Simulation summary

1. MoCr2 (space group Fd-3m): r2SCAN conventional cell volume 310.1 Å³, number of atoms in the cell 24
2. antiperovskite Sc3AlC (space group Pm-3m): MACE-MPA-0 (machine-learned potential) volume of the conventional unit cell 90.89 Å³, number of formula units Z 1, volume per atom 18.18 Å³